At the DFT-r2SCAN level, Eu2SiO3Cl2 (space group I4/m) shows an E_VBM − E_VBM(opposite spin) of 4.68 eV and an energy separation between the spin-up and spin-down conduction band minima of 0.40 eV.
According to r²SCAN+U, Pb2MgPuO6 (space group P2_1/c, No. 14) has an E_VBM − E_VBM(opposite spin) of 0.09 eV and an energy separation between the spin-up and spin-down conduction band minima of 0.64 eV.
According to r²SCAN+U, CaMoF5 (space group P2_1/c, No. 14) has an E_VBM − E_VBM(opposite spin) of 2.99 eV and an energy separation between the spin-up and spin-down conduction band minima of 0.42 eV.
At the r²SCAN+U+rVV10 level, MnCl4 (space group P2/c) shows an E_VBM − E_VBM(opposite spin) of 0.00 eV and an energy separation between the spin-up and spin-down conduction band minima of 1.82 eV.
According to r²SCAN+U, vanadium dioxide (space group P1, No. 1) has an E_VBM − E_VBM(opposite spin) of 1.77 eV and an energy separation between the spin-up and spin-down conduction band minima of 0.93 eV.
At the DFT-r2SCAN level, SrLa2RhO6 (space group P2_1/c, No. 14) shows an E_VBM − E_VBM(opposite spin) of 0.24 eV and an energy separation between the spin-up and spin-down conduction band minima of 1.87 eV.
According to r²SCAN+rVV10, Na4CeAc3S8 (space group R-3m, No. 166) has an E_VBM − E_VBM(opposite spin) of 1.87 eV and an energy separation between the spin-up and spin-down conduction band minima of 0.09 eV.
At the DFT-r2SCAN level, Fr3OsF7 (space group P4/mbm, No. 127) shows an E_VBM − E_VBM(opposite spin) of 0.61 eV and an energy separation between the spin-up and spin-down conduction band minima of 2.38 eV.
At the r²SCAN+U level, AlPuF6 (space group Fm-3m, No. 225) shows an E_VBM − E_VBM(opposite spin) of 4.00 eV and an energy separation between the spin-up and spin-down conduction band minima of 1.56 eV.
At the DFT-r2SCAN level, Cs3RuF7 (space group P4/mbm, No. 127) shows an E_VBM − E_VBM(opposite spin) of 0.71 eV and an energy separation between the spin-up and spin-down conduction band minima of 1.97 eV.
According to r²SCAN+U, CeCoCr2O8 (space group Cm) has an E_VBM − E_VBM(opposite spin) of 0.16 eV and an energy separation between the spin-up and spin-down conduction band minima of 0.11 eV.
According to r²SCAN+U, K2NiNp3O12 (space group P-1, No. 2) has an E_VBM − E_VBM(opposite spin) of 0.01 eV and an energy separation between the spin-up and spin-down conduction band minima of 0.02 eV.
According to r²SCAN+U+rVV10, V3SIBr6 (space group Cm) has an E_VBM − E_VBM(opposite spin) of 0.45 eV and an energy separation between the spin-up and spin-down conduction band minima of 1.13 eV.
At the r²SCAN+U+rVV10 level, TlCaVCl6 (space group P312, No. 149) shows an E_VBM − E_VBM(opposite spin) of 0.29 eV and an energy separation between the spin-up and spin-down conduction band minima of 1.20 eV.
According to r²SCAN+U+rVV10, Rb2KCrBr6 (space group P2_1/c, No. 14) has an E_VBM − E_VBM(opposite spin) of 0.00 eV and an energy separation between the spin-up and spin-down conduction band minima of 1.56 eV.
At the r²SCAN+U level, manganous phosphate (space group P2_1/c, No. 14) shows an E_VBM − E_VBM(opposite spin) of 0.28 eV and an energy separation between the spin-up and spin-down conduction band minima of 0.31 eV.
At the DFT-r2SCAN level, LiBaEuO3 (space group Cmcm) shows an E_VBM − E_VBM(opposite spin) of 1.17 eV and an energy separation between the spin-up and spin-down conduction band minima of 2.33 eV.
At the DFT-r2SCAN level, Na2LaHgF8 (space group P-1, No. 2) shows an E_VBM − E_VBM(opposite spin) of 0.19 eV and an energy separation between the spin-up and spin-down conduction band minima of 3.75 eV.
At the r²SCAN+rVV10 level, MgRu2O8 (space group P1, No. 1) shows an E_VBM − E_VBM(opposite spin) of 1.63 eV and an energy separation between the spin-up and spin-down conduction band minima of 0.22 eV.
At the DFT-r2SCAN level, KEu2Si4O10F (space group P2_1/c, No. 14) shows an E_VBM − E_VBM(opposite spin) of 5.40 eV and an energy separation between the spin-up and spin-down conduction band minima of 0.10 eV.
At the r²SCAN+rVV10 level, TlLa7Cl12 (space group R-3, No. 148) shows an E_VBM − E_VBM(opposite spin) of 0.01 eV and an energy separation between the spin-up and spin-down conduction band minima of 0.02 eV.
According to DFT-r2SCAN, Rb3Gd(PO4)2 (space group P-3m1) has an E_VBM − E_VBM(opposite spin) of 0.04 eV and an energy separation between the spin-up and spin-down conduction band minima of 0.80 eV.
According to r²SCAN+U, Ca2CrZrO6 (space group P2_1/c, No. 14) has an E_VBM − E_VBM(opposite spin) of 0.81 eV and an energy separation between the spin-up and spin-down conduction band minima of 1.38 eV.
At the r²SCAN+U level, Ti4O3F9 (space group C2, No. 5) shows an E_VBM − E_VBM(opposite spin) of 3.71 eV and an energy separation between the spin-up and spin-down conduction band minima of 0.27 eV.